Computed values

Within r2SCAN, Ti2Si5 in Pmmn is found to have a density of 3.88 g/cm³, an energy above competing phases of 74 meV/atom, a cohesive energy of 5.07 eV/atom and a states at Fermi level of 0.27 per eV per atom.
Within r2SCAN, melt-quenched amorphous Zr$_{63}$Pd$_{37}$ (remark: a learned potential made the glass) is found to have a density of 8.040 g/cm³, a mean coordination of 12.327, a mean bond length of 3.059 Å and a formation energy of -0.421 eV/atom.